Simulation summary

When Pb$_5$SSe$_4$ (R3m) is calculated with LDA, the unit cell volume (hexagonal axes) is 1010 Å³, the number of formula units Z is 3 and the volume per atom is 33.65 Å³.
We ran PBE on AlAs$_4$In$_3$ (Amm2) and found that its unit cell volume is 447.9 Å³ and its number of formula units Z is 2.
When AuKSe (Cmcm) is calculated with r2SCAN, the unit cell volume (Z = 4) is 360.2 Å³ and the volume per atom is 30.01 Å³.
When wurtzite AlN is calculated with r²SCAN+rVV10, the unit cell volume (Z = 2) is 41.40 Å³.
We ran TM on CaCu$_4$Pt (P$\bar{6}$m2) and found that its unit cell volume is 90.68 Å³ and its number of atoms in the cell is 6.
We ran PET-MAD-S 1.6+D3(BJ) (machine-learned potential) on Rb3SF (Pm-3m) and found that its unit cell volume is 145.3 Å³ and its number of atoms in the cell is 5.
We ran r²SCAN+rVV10 on BiMoO4 (P21/c) and found that its unit cell volume is 322.3 Å³ and its number of formula units Z is 4.
We ran PBEsol on CdCo$_2$Ge (Fm$\bar{3}$m) and found that its unit cell volume is 205.4 Å³ and its number of formula units Z is 4.